Computed values

BaLaAuTe$_{2}$S in Cmcm, holes / r2SCAN + spin-orbit coupling (remark: The undoped crystal's own electrons and holes change the coefficient by 10 μV/K or more up to 10¹⁸ per cm³ at 900 K, and the second set's often at heavier doping and lower temperature too. Those values hang on the gap, and on giving electrons and holes the same relaxation time. r2SCAN usually makes a gap too narrow) / absolute Seebeck coefficient S(T = 600 K) at doping level N = 1e+18 cm⁻³: 554 μV/K / absolute Seebeck coefficient S(T = 600 K) at doping level N = 1e+19 cm⁻³: 359 μV/K / absolute Seebeck coefficient S(T = 600 K) at doping level N = 1e+20 cm⁻³: 192 μV/K / absolute Seebeck coefficient S(T = 600 K) at doping level N = 1e+21 cm⁻³: 92 μV/K